Computed values

the W-Co-Al compound WCo3Al2 in P4/mmm was studied in DFT-r2SCAN, where its elastic stiffness C11 equals 319 GPa, its elastic stiffness C12 equals 61.1 GPa, its elastic stiffness C13 equals 139 GPa, its elastic stiffness C33 equals 301 GPa, its elastic stiffness C44 equals 175 GPa and its elastic stiffness C66 equals 133 GPa.
Within DFT-PBEsol, the (001) surface plane of Y2SiSe in I41/amd (8.6 Å slab) is found to have an E_surf of 0.8 J/m^2.
Within Boltzmann equation in r2SCAN, aluminum tantalum sulfide (AlTa3S6) in P6322 (temperature: 300) is found to have a mean relative phonon linewidth at room temperature (BTE, r2SCAN) of 0.47 % and a ratio of coherence conductivity κ_c to total lattice thermal conductivity κ_L at room temperature (BTE with the r2SCAN functional) of 1.17 %.
Within DFT-r2SCAN, the Hf-W-Al compound Hf2WAl3 in R-3m (uniaxial strain ∥ [0001]: +1.5%) is found to have a calculated bandgap energy of 0.0 eV.
Within r2SCAN+rVV10, niobium palladium telluride (NbPd3Te3) in C2/m is found to have a formation energy from the elements of -0.4 eV atom⁻¹.
potassium silver vanadium bromide (KAg2VBr6) in P1 was studied in r2SCAN+U+rVV10, where its magnetisation μ_0M equals 0.083 T.
Within r2SCAN+U+rVV10 shifted to the HSE06 gap, cesium cadmium manganese bromide (CsCd2MnBr8) in P-1 is found to have a calculated absorption onset relative to the band gap of 0.06 eV, a direct absorption onset at α = 10 μm⁻¹ of 1.59 eV, an optical absorption coefficient for vertical transitions at a wavelength of 589 nm of 13 per μm and an ideal solar cell efficiency η (thickness L = 0.5 μm, direct absorption) of 28.6 %.
Nb2BiN6 in C2/m was studied in DFT-r2SCAN, where its volume per atom equals 14 Å³/atom.
the Gd-Co-Sn compound Gd2CoSn4 in Amm2 was studied in DFT-r2SCAN, where its calculated bandgap energy equals 0.0 eV.
La4Rh12B3As in Im-3m was studied in DFT-r2SCAN, where its imaginary dielectric function ε_2 (interband only) at 3 eV equals 17 and its imaginary dielectric function ε_2 (interband only) at 5 eV equals 13.
Within r2SCAN+SOC, p-type transport in wurtzite BP is found to have a Seebeck coefficient S at T = 600 K and doping concentration 1e+18 cm⁻³ of 533 uV/K, a Seebeck coefficient S at T = 600 K and doping concentration 1e+19 cm⁻³ of 337 uV/K, a Seebeck coefficient S at T = 600 K and doping concentration 1e+20 cm⁻³ of 156 uV/K and a Seebeck coefficient S at T = 600 K and doping concentration 1e+21 cm⁻³ of 48 uV/K.
Within HSE06+SOC, conduction electrons in calcium gold fluoride (CaAu2F12) in C2 (remark: The electrons are so heavy that they may hop rather than move in bands, which the calculation assumes) is found to have a Seebeck coefficient S at T = 900 K and doping concentration 1e+18 cm⁻³ of -832 uV/K, a Seebeck coefficient S at T = 900 K and doping concentration 1e+19 cm⁻³ of -634 uV/K, a Seebeck coefficient S at T = 900 K and doping concentration 1e+20 cm⁻³ of -436 uV/K and a Seebeck coefficient S at T = 900 K and doping concentration 1e+21 cm⁻³ of -237 uV/K.
Within DFT-r2SCAN, the Y-Ga compound Y5Ga2 in C2/c is found to have a magnetisation μ_0M of 0.17 T and a P(E_F) of 67 %.
Within DFT-r2SCAN, HfGe2O6 in C2/c is found to have a modulus of elasticity in shear of 49.4 GPa, a Young's modulus E of 125 GPa, a Poisson's ratio of 0.27, a theoretical density of 5.53 g cm⁻³, a bulk modulus B of 89.8 GPa and a universal anisotropy factor A_U of 0.37.
Within DFT-r2SCAN, copper titanium sulfide (Cu4TiS4) in I-42m is found to have a mean coefficient of linear thermal expansion at 100 K of 7.4 ppm/°C, a mean coefficient of linear thermal expansion at 200 K of 11.5 ppm/°C, a mean coefficient of linear thermal expansion at room temperature of 12.8 ppm/°C, a mean coefficient of linear thermal expansion at 400 K of 13.4 ppm/°C, a mean coefficient of linear thermal expansion at 500 K of 13.7 ppm/°C and a mean coefficient of linear thermal expansion at 700 K of 13.9 ppm/°C.
Within DFT-r2SCAN, SrCdB2O5 in C2/c is found to have an rms vibrational amplitude of Sr in the a direction at 298 K of 0.089 angstrom, a square root of the b-axis mean-square displacement of Sr at 298 K of 0.086 angstrom, an rms displacement of Sr along c at 298 K of 0.091 angstrom, an rms vibrational amplitude of Cd in the a direction at 298 K of 0.089 angstrom, a square root of the b-axis mean-square displacement of Cd at 298 K of 0.081 angstrom and an rms displacement of Cd along c at 298 K of 0.084 angstrom.
manganese rhodium selenide (MnRh2Se4) in Fd-3m was studied in DFT-r2SCAN, where its average spin moment per Mn atom including induced moments equals 4.86 Bohr magnetons.
Within DFT-PBEsol, the Ti-Rh-Zn compound Ti3RhZn2 in P4mm is found to have a wavenumber of the lowest-lying optical phonon at the Brillouin zone centre (negative if imaginary) of 125.2 cm^-1, a 300 K lattice-scattering resistivity in the basal plane of 59.33 micro-ohm cm, a ρ_c (phonon-limited, 300 K) of 281.3 micro-ohm cm, an electron-phonon coupling strength λ of 0.509 and a 300 K electron mean free path of 2.434 nm.
cerium technetium iridium silicide (CeTcIrSi2) in I-4m2 was studied in DFT-r2SCAN, where its density of states at the Fermi level with spin-orbit coupling equals 0.77 per eV per atom.
the Y-Pd-Sn compound YPd7Sn2 in I4/mmm was studied in DFT-r2SCAN, where its occupation n_5p per Sn atom equals 2.5 and its mean energy of the filled tin 5p states measured from the Fermi level equals -3.56 eV.
Within r2SCAN+rVV10, C14H8N6S2 in P-1 is found to have a splitting of the top two valence bands of 0.08 eV.
Within DFT-r2SCAN, lanthanum magnesium gold germanide (La2MgAu3Ge4) in P-4m2 is found to have an unscreened Drude plasma energy of 3.71 eV, a smallest principal value of unscreened ħω_p of 2.48 eV, a lowest plasmon energy of 13.65 eV, a solar absorptivity of the opaque material of 44 %, a light transmittance τ_v of a 10 nm layer of 22 % and a width of the energy range where the principal components of Re ε differ in sign of 0.00 eV.
Within PET-OMat-S+D3(BJ) (machine-learned potential), AsTeBr in P63mc is found to have a wavenumber of the lowest-lying optical phonon at the Brillouin zone centre (negative if imaginary) of 23.50 cm^-1, a lattice thermal conductivity (κ_xx + κ_yy + κ_zz)/3 at room temperature of 2.782 W m⁻¹ K⁻¹, a lattice thermal conductivity perpendicular to the c axis at room temperature of 3.821 W m⁻¹ K⁻¹, a lattice contribution to the c-axis thermal conductivity at room temperature of 0.705 W m⁻¹ K⁻¹ and a mean κ_lat of the monoisotopic crystal at room temperature of 2.806 W m⁻¹ K⁻¹.
Within r2SCAN+U, calcium manganese zirconium oxide (CaMn2ZrO6) in R3 is found to have an energy separation between the spin-up and spin-down valence band maxima of 1.95 eV and an opposite-spin conduction band edge above the CBM of 1.63 eV.
N in P63/mmc was studied in rev-vdW-DF2 (remark: doubtful), where its harmonic mean of the directional hole effective masses equals 3.337 m0.
yttrium nickel phosphide (Y12Ni6P) in Im-3 was studied in DFT-r2SCAN, where its average volume of yttrium atoms by Bader partitioning equals 20.1 Å³, its average volume of nickel atoms by Bader partitioning equals 25.7 Å³ and its average volume of phosphorus atoms by Bader partitioning equals 39.9 Å³.
Within DD-RSH-CAM with spin-orbit coupling, Ga2TeS2 in I41md is found to have a calculated bandgap energy of 3.4 eV.
Within r2SCAN+rVV10 with HSE06 band edges, P4/nmm LaOCl(001) on I41/amd ZrSiO4(110) is found to have a ΔE_v (LaOCl relative to ZrSiO4) of 0.78 eV and a ΔE_c (LaOCl relative to ZrSiO4) of -0.11 eV.
tin sulfide (SnS2) in Fd-3m (-3.6% [001] uniaxial strain, lateral dimensions fixed) was studied in DFT-HSE06, where its wavenumber of the lowest-lying optical phonon at the Brillouin zone centre (negative if imaginary) equals 61.01 cm^-1.
Within DFT-r2SCAN, potassium thorium tungsten oxide (K2ThW3O12) in R-3m is found to have an electron effective mass in the ab plane of 1.0 m0.
ZrIrGa5 in P4/mmm was studied in PET-OMat-S (machine-learned potential), where its formation energy from the elements equals -0.5 eV atom⁻¹.
KBr2F in P4/mmm was studied in r2SCAN+SOC, where its band gap E_g including spin-orbit coupling (r2SCAN) equals 1.52 eV.